## ScTiRu2 (space group Fm-3m), (311) surface
r2SCAN meta-GGA results
surface energy: 2.5 J/m2

## HfPd8Al2 (space group Immm), (001) surface, 12.2 Å film
HSE06 hybrid DFT results
remark: doubtful: it includes the strain energy of another functional's geometry
surface energy: 1.5 J/m2

## Hf$_{3}$N$_{4}$ (hafnium(IV) nitride) (space group C2/m), (31$\bar{1}$) surface plane
r2SCAN meta-GGA results
surface energy: 1.4 J/m2

## LiWRu$_{2}$ (space group Fm$\bar{3}$m), (221) surface plane
r2SCAN meta-GGA results
surface energy: 2.7 J/m2

## CaSi$_{2}$Se$_{5}$ (space group Cmce), (100) surface plane
r2SCAN meta-GGA results
surface energy: 0.2 J/m2

## LaF3 (space group P63/mmc), (0001) surface, ending in F over LaF
r2SCAN meta-GGA results
surface energy: 0.6 J/m2

## Hf3MoZn2 (space group P-3m1), (11-21) surface
r2SCAN meta-GGA results
surface energy: 2.2 J/m2

## TaVB$_{3}$ (space group Cmcm), (010) surface plane, top layer V, then B
r2SCAN meta-GGA results
surface energy: 3.4 J/m2

## SrCuNiP$_{2}$ (space group I$\bar{4}$m2), (100) surface plane, d$_{slab}$ = 12.0 Å
DFT (PBEsol) results
surface energy: 1.1 J/m2

## TaMoB (space group Cmcm), (001) surface, 7.9 Å film
BEEF-vdW results
remark: doubtful: it includes the strain energy of another functional's geometry
surface energy: 3.6 J/m2

## Ba$_{2}$PdGa$_{7}$ (space group P$\bar{4}$m2), (101) surface plane
r2SCAN meta-GGA results
surface energy: 0.9 J/m2

## Ag2NbSbO6 (space group C2), (001) surface
r2SCAN meta-GGA results
remark: may be polar
surface energy: 1.2 J/m2

## Ca$_{2}$Rh$_{5}$B$_{4}$ (space group Fmmm), (111) surface plane, top layer a half layer of Rh, then Ca
r2SCAN meta-GGA results
surface energy: 1.9 J/m2

## Fe$_{3}$PdAs$_{8}$ (space group P2/m), (110) surface plane
r2SCAN meta-GGA results
surface energy: 0.9 J/m2

## MnPd4Ag (space group P4/mmm), (100) surface
r2SCAN meta-GGA results
surface energy: 1.6 J/m2

## Au2Cu3In (space group P-62m), (10-10) surface, 12.7 Å film
PET-OMat-S (machine-learned potential) results
remark: doubtful: the cells may differ in a second way, such as a distortion that only some of them made, so their differences needn't come from the stated change
surface energy: 0.9 J/m2